First-principles data

With r²SCAN+rVV10, we obtain for CoO2Rb (Cmcm, #63) a magnetic moment of 0.00 μB per formula unit. With r2SCAN, we obtain for Ba3CoO5 (P4/ncc, #130) a magnetic moment of 0.00 μB per formula unit. Calculations on MnNi5RhTa (Pmmm, #47) with PBEsol+SOC (remark: another spin order may be lower) yield a magnetic moment of 4.21 μB per formula unit. Calculations on AlSbO4 (P-421m) with PBE yield a magnetic moment of 0.00 μB per formula unit.